Calculated properties

Zr₂TiNi₄As₄ in Pm, No. 6 was studied in HSE06, where its computed band gap equals 0.00 eV.
Within r2SCAN, Sc₂PdAl₈ in P4/mmm, No. 123 is found to have a computed band gap of 0.00 eV.
Within HSE06, ScCoFeGe₂ in I-4m2, No. 119 (biaxially strained by -2.25% in the (001) plane, cell otherwise fixed) is found to have a computed band gap of 0.00 eV.
Within r2SCAN, Mg₁₀ZnIn₆ in P-31m, No. 162 is found to have a computed band gap of 0.00 eV.
Within HSE06, LiCaBiCl6 in P-31c is found to have a computed band gap of 5.06 eV.
Ba2CuSe3 in Immm was studied in HSE06, where its computed band gap equals 0.00 eV.
Within HSE06, FeBr₂ in C2/m, No. 12 is found to have a computed band gap of 3.16 eV.
YCu₄Al₂ in I4/mmm, No. 139 was studied in PBEsol, where its computed band gap equals 0.00 eV.
Ti₄N₅ (100) in I4/m, No. 87 (9.9 Å thick film) was studied in HSE06, where its computed band gap equals 0.00 eV.
Y₇Pd₂Au in Cmc2₁, No. 36 was studied in r2SCAN, where its computed band gap equals 0.00 eV.
Within r2SCAN, PtGa2 in Pnma is found to have a computed band gap of 0.00 eV. Experiment gives PtGa2 (CaF2 type, Fm-3m) a band gap of 0 eV (a metal, no gap).
tausonite (SrTiO₃) was studied in PBE0, where its computed band gap equals 4.11 eV. In experiments on it, the band gap is 3.2 eV (298 K).
Within HSE06, ordered AlP₀.₅As₀.₅ in Pmn2₁, No. 31 is found to have a computed band gap of 2.33 eV.
Within DD-RSH-CAM, CdIn2SiO6 in R3 is found to have a computed band gap of 4.33 eV.
Within HSE06, As₆O₄Se₅ in Pmn2₁, No. 31 is found to have a computed band gap of 2.56 eV.
Within HSE06, CaIn₂S₄ in Cmcm, No. 63 is found to have a computed band gap of 1.69 eV. When CaIn2S4 (Fd-3m) is measured, the optical gap is 2.03 eV (powder, direct, hydrothermal microspheres, UV-Vis DRS Tauc plot).
Within LDA, MgYAuGa in F-43m, No. 216 (under uniaxial strain of +2% in the [110] direction) is found to have a computed band gap of 0.00 eV.
CsPb₂BSe₄ in R3, No. 146 was studied in HSE06, where its computed band gap equals 1.25 eV.
Within vdW-DF-cx, MoIr₂Zn in P4/mmm, No. 123 is found to have a computed band gap of 0.00 eV.
Ti₈Pt in I4/mmm, No. 139 (in the Hf₈Pt lattice) was studied in r2SCAN, where its computed band gap equals 0.00 eV.
CdSn₄Te₅ in I4/mmm, No. 139 was studied in HSE06, where its computed band gap equals 0.00 eV.
Within r2SCAN, Pb6SSe4Te in P3m1 (-1.2% biaxial strain in the (0001) plane) is found to have a computed band gap of 0.54 eV.
Within rVV10, TiSnTaS₆ in P3m1, No. 156 (under uniaxial strain of -0.5% in the [11-20] direction) is found to have a computed band gap of 0.00 eV.
Within r²SCAN+rVV10, Pb₄HgBr₈ in C2/m, No. 12 is found to have a computed band gap of 2.09 eV.